DFT results

rhombohedral Ba2Pd6GaB (space group R-3m) by r2SCAN => occupation n_5p per Ba atom 5.9, occupied Ba 5p band center relative to the Fermi level -13.45 eV, occupation n_4d per Pd atom 9.4, occupied Pd 4d band center relative to the Fermi level -3.03 eV, occupation n_4s per Ga atom 1.3, occupied Ga 4s band center relative to the Fermi level -6.75 eV
orthorhombic Co3Ta2S8 (space group Pbam) by r2SCAN => Fermi-level DOS projected onto Co 3d orbitals (per eV per Co atom) 0.45, Fermi-level DOS projected onto Ta 5d orbitals (per eV per Ta atom) 0.24, Fermi-level DOS projected onto S 3p orbitals (per eV per S atom) 0.093
triclinic KCr2F12 (space group P-1) by HSE06 => maximum magnitude of the atomic-sphere moment μ(Cr) 0.52 Bohr magnetons
Ca3Co4P4 (space group I-43m), (100) surface, ending in half a plane of Ca over 2 Co by r2SCAN => average surface energy of the two slab faces 1.34 J/m^2, mean tensile surface stress averaged over in-plane directions 1.1 N/m
monoclinic K2BaThS4 (space group P2/m) by r2SCAN + spin-orbit coupling => spin splitting of the valence band 0.00 meV, valence-band spin-splitting coefficient α 0.00 eV Å, spin splitting of the conduction band 0.00 meV, spin-splitting coefficient α_CB 0.00 eV Å
tetragonal V2Ni3 (space group I4/mmm), lattice parameters set to V2Pd3 values by PET-OMat-S (machine-learned potential) => minimum optical phonon frequency ω_min at the Γ point (imaginary modes negative) 67.16 cm-1
cubic La7Sb (space group Fm-3m) by r2SCAN => mean La Bader volume 32.0 Å^3, mean Sb Bader volume 42.5 Å^3
orthorhombic bismuth tantalate, free carriers (electrons) by HSE06 + spin-orbit coupling => thermopower at 600 K for a doping level of 1e+18 cm⁻³ -682 μV/K, thermopower at 600 K for a doping level of 1e+19 cm⁻³ -484 μV/K, thermopower at 600 K for a doping level of 1e+20 cm⁻³ -290 μV/K, thermopower at 600 K for a doping level of 1e+21 cm⁻³ -116 μV/K
tetragonal K4Ag3Cl10 (space group I4/mmm) by r2SCAN+rVV10 => volume per atom 26 A^3/atom
NaErS2(0001) [R-3m] on a MoTe2(0001) [P63/mmc] substrate by r2SCAN+rVV10 => work of separation per unit area 0.263 J/m^2, shortest film–substrate distance 3.02 Å, interface dipole potential -0.565 eV
trigonal RbEu2Cl6 (space group P-31m) by HSE06 => calculated single-spin-channel band gap 7.11 eV
beta-Ga2O3 (space group C2/m), O vacancy by r2SCAN => metastable (+/2+) level relative to the valence band maximum 2.27 eV, metastable (0/+) level relative to the valence band maximum 1.32 eV
C21H16NOP (space group P-1) by r2SCAN+rVV10 => hull distance 197 meV/atom, E_coh 5.30 eV per atom, D_calc 1.36 g cm⁻³
tetragonal Ag2CuRu (space group I-4m2) by r2SCAN => total magnetic moment per atom 0.5 μB/atom
KSr2Nb3Ru8Sn5 (space group P4/mmm) by r2SCAN+rVV10 => D_calc 7.62 g cm⁻³, energy above the convex hull of competing phases 20 meV/atom, E_coh 5.44 eV per atom, D(E_F) 0.18 per eV per atom
monoclinic AgZnAsS3 (space group Cc), at a temperature of 300 K by r2SCAN => size of cubic forces relative to harmonic forces in per cent for classical thermal motion 20, percentage contribution of four-phonon processes to the scattering of heat-carrying phonons 29, coherence contribution to lattice thermal conductivity in percent 23
orthorhombic Cd2ZnSe3 (space group Imm2), missing zinc atom (V(Zn)) by r2SCAN+rVV10 with HSE06 band edges => emission FWHM at 300 K for electron capture in charge state -1 0.37 eV
rhombohedral Cs2KNp3O12 (space group R-3m) by HSE06 => calculated band-gap energy 2.8 eV
tetragonal Fe2CuGa (space group I4/mmm) by r2SCAN => incompressibility 156 GPa
tetragonal gold(I) chloride (space group I41/amd), missing chlorine atom (V(Cl)), reservoirs: phases into which the host would decompose by r2SCAN+rVV10 with HSE06 band edges => E_form at the VBM (q = +1) 1.70 eV, E_form at the VBM (q = 0) 1.84 eV, E_form at the VBM (q = -1) 2.83 eV
triclinic C9H11N3O2S (space group P-1) by r2SCAN+rVV10 => ΔE(VB1–VB2) 0.01 eV
cubic Zr9Co7In14 (space group Fm-3m) by r2SCAN => D_calc 8.06 g cm⁻³, energy above the convex hull of competing phases 17 meV/atom, E_coh 4.27 eV per atom, D(E_F) 0.26 per eV per atom
monoclinic WVSiGe3 (space group C2) by MS0 => electronic density of states near the Fermi level (within about 0.2 eV) 0.512 states/eV per atom
HfO2 (space group Pa-3) by r2SCAN => minimum optical phonon frequency ω_min at the Γ point (imaginary modes negative) -138.3 cm-1
3R-MoSeS (space group R3m), interstitial Se, in the growth that favours it most by r2SCAN+rVV10 with HSE06 band edges => E_form at the VBM (q = +2) 4.25 eV, E_form at the VBM (q = +1) 3.96 eV, E_form at the VBM (q = 0) 3.55 eV, E_form at the VBM (q = -2) 6.98 eV
amorphous SiOH (atomic ratio Si:O:H = 71:10:19, mass density 2.207 g cm⁻³) by r2SCAN+rVV10 (remark: a learned potential made the glass; this method failed its lab check; its conductivities tend to be low) => k_AF (T = 300 K) 0.601 W/m·K, thermal diffusivity coefficient at 300 K 0.344 mm²/s
trigonal Gd2CBr2 (space group P-3m1) by r2SCAN+rVV10 => minimum gadolinium–carbon bond distance d_min 2.58 Å, minimum gadolinium–bromine bond distance d_min 2.92 Å
monoclinic Sc5S6 (space group C2/m) by PBEsol => G 60 GPa, modulus of elasticity in tension 147 GPa
orthorhombic YCrS3 (space group Pnma) by r2SCAN => site-averaged Cr spin moment (incl. induced contributions) 3 Bohr magnetons
tetragonal GdTl (space group P4/mmm) by r2SCAN => unscreened intraband plasma energy 4.09 eV, minimum unscreened plasma energy over polarizations 2.16 eV, lowest plasmon frequency 11.44 eV, solar absorptance of an opaque sample 43 %, VLT (10 nm film) 22 %, hyperbolic window width 0.00 eV
trigonal CrTiTaO6 (space group P-31c) by r2SCAN+U => total magnetic moment per atom 0.0 μB/atom
tetragonal ordered ZnS0.5Te0.25Se0.25 (space group I-4), m/n superlattice, m = 1, n = 1 by HSE06 => D_calc 4.850 g cm⁻³, average nearest-neighbor distance 2.411 Å, length of lattice vector a 5.677 Å, lattice parameter c 11.31 Å, mean bond length at the Se site for 4-fold coordination 2.486 Å, mean bond length at the Te site for 4-fold coordination 2.611 Å